DFT results

beta-Ga₂O₃, O self-interstitial
functional: r2SCAN with HSE06 band edges
(+/0) CTL above the VBM: 1.36 eV
donor ionization energy (+/0): 2.82 eV
acceptor ionization energy (0/-): 3.12 eV
(0/-) CTL below the CBM: 1.06 eV

Ba2YTaO6 [Fm-3m], Ta vacancy
functional: HSE06
remark: The perfect crystal gains by a distortion that a defect or a carrier set off in another calculation, so it is probably unstable at 0 K, and these numbers are for the undistorted form
(3+/2+) CTL above the VBM: 1.11 eV
(3+/2+) CTL below the CBM: 3.85 eV
(2+/-) CTL above the VBM: 1.53 eV
(2+/-) CTL below the CBM: 3.43 eV